AsS2 (C2) was studied in r²SCAN, where its barrier to sliding equals 2.44 meV/Å² and its barrier to sliding, at the harder gap if there are two equals 2.44 meV/Å². Within r²SCAN+U, NiS2O6F2 (P-3) is found to have a barrier to sliding of 1.75 meV/Å² and a barrier to sliding, at the harder gap if there are two of 1.75 meV/Å².